Calculated properties

Mo2NbSSe5 in Cm; GFN1-xTB (tight binding); volume of the conventional unit cell: 331.6 Å³; number of formula units Z: 2
Y-Rh-Ga compound Y4RhGa3 in Pmm2; r2SCAN; unit cell volume: 185.6 Å³; number of formula units Z: 1
lead zinc selenide PbZnSe2 in P3m1; LDA; conventional cell volume (4 atoms): 112.0 Å³; volume per atom: 28.01 Å³
niobium tungsten boride Nb11WB12 in Imm2; r2SCAN; cell volume (Z = 2): 542.9 Å³
A15 BeMo3; r2SCAN; conventional cell volume: 112.2 Å³; number of formula units Z: 2
Ge4SnO5 in I4; MACE-MPA-0 (machine-learned potential); unit cell volume (20 atoms): 303.8 Å³
Ba3NbSn2O9 in P-3m1; HISS; cell volume V (Z = 1): 214.6 Å³
lithium barium silicide Li2BaSi in Pmmn; r2SCAN; cell volume: 198.0 Å³; number of formula units Z: 2